Calculated properties

r2SCAN+rVV10 gives FeSn16(BF4)7F28 in Cm a conventional cell volume (160 atoms) of 2442 Å³ and a volume per atom of 15.26 Å³. EAM (force field) predicts that CoAl3 in #194 has a conventional cell volume of 130.8 Å³ and a number of atoms in the cell of 8. RPBE gives Cr3Si-type Nb3Al a conventional cell volume of 142.8 Å³, a number of atoms in the cell of 8 and a volume per atom of 17.85 Å³. PET-OMat-S (machine-learned potential) gives MgCo3O4 in P3m1 a conventional cell volume of 98.29 Å³ and a number of atoms in the cell of 8. r2SCAN+rVV10 predicts that CuBC4N4 in #215 has a conventional cell volume of 154.9 Å³, a number of formula units Z of 1 and a volume per atom of 15.49 Å³. HSE06 predicts that ZrWAg in P4/nmm has a conventional cell volume of 109.5 Å³, a number of formula units Z of 2 and a volume per atom of 18.24 Å³. PET-OMat-S (machine-learned potential) predicts that Rb2SnCl6 in #164 has a conventional cell volume (Z = 1) of 294.0 Å³. PBEsol gives InAl2GaPSb3 in Cm a conventional cell volume of 445.5 Å³ and a number of formula units Z of 2. MACE-MPA-0 (machine-learned potential) gives GeSiO4 in #20 a conventional cell volume of 786.3 Å³, a number of formula units Z of 8 and a volume per atom of 16.38 Å³. PBE predicts that ReMoO6 in #123 has a conventional cell volume of 109.3 Å³, a number of atoms in the cell of 8 and a volume per atom of 13.66 Å³. HISS predicts that MoIrAl in #74 has a conventional cell volume (Z = 4) of 171.8 Å³. HSE06 predicts that Zr5Te in #12 (remark: doubtful: it relaxed to a cell whose proportions differ from the given one's by over 8%) has a conventional cell volume of 274.6 Å³ and a number of atoms in the cell of 12.